DFT results

Co4CuGa5 (P4/mmm)
functional: PET-OMat-S (machine-learned potential)
remark: without LO-TO splitting
ω_max(Γ): 240 1/cm

Al1 Mn4 Pt15 (P4/mmm)
functional: r2SCAN meta-GGA
ρλ along the worst axis: 11.4 ×10⁻¹⁶ Ω m²
spin polarization of the current: 22 %

Ca2 Cu1 Ge4 Pt3 (P4̄m2)
functional: r2SCAN meta-GGA
minimum Pt–Ge interatomic distance: 2.47 Å
minimum Cu–Ge interatomic distance: 2.50 Å
minimum Ca–Ge interatomic distance: 3.26 Å

Cd3 Hg2 S1 Te4 (Imm2)
functional: DFT (PBEsol)
lowest optical-branch frequency at the BZ center (negative for an imaginary mode): 19.19 1/cm
lattice thermal conductivity at 300 K, averaged over x, y and z: 1.346 W/(m K)
directionally averaged lattice thermal conductivity at 300 K without isotope scattering: 1.354 W/(m K)

tetragonal lead titanate, +2% biaxial strain in the (110) plane, other dimensions held
functional: DFT-LDA
remark: doubtful: it relaxed to a cell whose proportions differ from the given one's by over 8%
total energy per atom referenced to zero strain: 7.702 meV per atom
average in-plane stress (tensile positive): 4.978 GPa

Ag1 Ti1 Zn6 (Amm2)
functional: r2SCAN meta-GGA
Vzz(Ti): 1.22 ×10²¹ V/m²
asymmetry parameter η of the Ti EFG tensor: 0.80
modulus of the titanium nuclear quadrupole coupling e²Qq/h: 7.27 MHz
maximum titanium nuclear quadrupole resonance (NQR) frequency: 1.45 MHz
Vzz(Ag): 3.48 ×10²¹ V/m²
asymmetry parameter η of the Ag EFG tensor: 0.14

CaPdO3 (Cmcm)
functional: r2SCAN meta-GGA
E above hull: 8 meV per atom
crystal binding energy relative to isolated atoms: 4.62 eV per atom
mass density: 5.76 g/cc

Cd3 Hg1 Te4 (P4̄m2)
functional: r²SCAN+rVV10
remark: without LO-TO splitting
ω_max(Γ): 157 1/cm

Hf3 O12 Y4 (P1̄), Al substitutional on Hf, site 2i at 0.49 0.99 0.75
functional: r²SCAN with HSE06 band edges
remark: further charges may be stable
transition level ε(0/-) measured from the VBM: 1.34 eV
transition level ε(0/-) measured down from the CBM: 4.78 eV

As1 Cr2 (Fm3̄m)
functional: r2SCAN meta-GGA
remark: not the ground state
electronic density of states near the Fermi level (within about 0.4 eV): 0.748 states/eV per atom
spin polarisation near the Fermi level: -14.74 %
highest spin magnetic moment among all atomic sites: 3.305 μ_B
measured: As1 Cr2 (Cu2Sb type, P4/nmm): ordered moment 1.34 μB (for Cr, site M(II))

La1 Mg1 Zn2 (Fm3̄m)
functional: r2SCAN meta-GGA
orbital-resolved DOS at EF for La 5d (eV⁻¹ per La atom): 0.70
orbital-resolved DOS at EF for La 4f (eV⁻¹ per La atom): 0.13
orbital-resolved DOS at EF for Zn 3d (eV⁻¹ per Zn atom): 0.007

corundum-type Mg₄Ta₂O₉, Mg vacancy, site 4d at 1/3 2/3 0.02, in the growth that favours it most
functional: r²SCAN with HSE06 band edges
charge-state +2 formation energy (EF at the VB maximum): 3.22 eV
charge-state +1 formation energy (EF at the VB maximum): 4.07 eV
charge-state -1 formation energy (EF at the VB maximum): 5.78 eV
charge-state -2 formation energy (EF at the VB maximum): 7.41 eV

Ga6 Sr1 Y2 (P6/mmm)
functional: r2SCAN meta-GGA
unscreened free-carrier plasma energy ħω_p: 3.69 eV
energy of the lowest-lying plasmon: 13.50 eV
localized surface plasmon resonance quality factor −ε1/ε2 at 633 nm: 0.17
percentage of solar radiation absorbed by an opaque slab: 51 %
daylight transmittance of a 10 nm film: 36 %
hyperbolic bandwidth: 0.00 eV

Br6 Mn1 Pd1 Tl2 (C2/m)
functional: r²SCAN+U+rVV10
effective electron mass in the b direction: 0.76 m_e
electron effective mass along an axis tilted 17 degrees from [101]: 6.7 m_e
electron effective mass along an axis tilted 27 degrees from [101̄]: 11 m_e

Ag4 F5 Na1 (I4/m)
functional: r2SCAN meta-GGA
hole effective mass mh* in the (001) plane: 15 m_e
hole mass parallel to the c-axis: 5.6 m_e

Bi4 O11 Ru2 (P1̄), at 300 K
functional: r2SCAN meta-GGA
κph ∥ a: 1.9 W/(m K)
κ_lat (b axis): 2.2 W/(m K)
κph ∥ c: 1.5 W/(m K)

LiCaRuF6 (P-31c)
functional: r2SCAN meta-GGA
E above hull: 36 meV per atom
crystal binding energy relative to isolated atoms: 4.64 eV per atom
mass density: 3.80 g/cc

Cu1 Rh4 Zn3 (I4/mmm)
functional: r2SCAN meta-GGA
bulk modulus B0: 198 GPa

Ge3 La1 V1 (P6₃/mmc)
functional: r2SCAN meta-GGA
average phonon frequency: 165 1/cm
first-moment Debye temperature: 316 K
maximum phonon gap width Δω_max: 0 1/cm
E_ZPE: 30.6 meV per atom
specific heat at constant volume at 298 K: 0.288 J/(g K)

barium manganese tantalate (P3̄m1)
functional: r²SCAN+U
hole effective mass mh* in the (001) plane: 2.0 m_e
hole mass parallel to the c-axis: 2.1 m_e

Y2MnNi4As3 (P-4m2)
functional: r2SCAN meta-GGA
calculated bandgap energy: 0.00 eV

Ba2AsSe3Br (Pnma), Se on Br's site
functional: r²SCAN+rVV10 with HSE06 band edges
remark: further charges may be stable
no. of unpaired electrons for defect charge 0: 1
no. of unpaired electrons for defect charge -1: 0.00

2H-molybdenum disulfide, Ta-H pair (Ta_Mo–Hᵢ)
functional: HSE06 hybrid DFT
binding energy Eb (energy cost of separating the pair) for neutral defects: 1.47 eV

Ag1 Ga1 (Pmmn)
functional: r2SCAN meta-GGA
plasma frequency ωp: 7.24 eV
square root of the mean-square Fermi velocity: 11.6 ×10⁵ m/s
electrical resistivity times electron MFP: 11.3 ×10⁻¹⁶ Ω m²
minimum plasma frequency: 6.75 eV
ħω_p (max): 7.71 eV
resistivity scaling figure of merit ρλ for the best axis: 10.0 ×10⁻¹⁶ Ω m²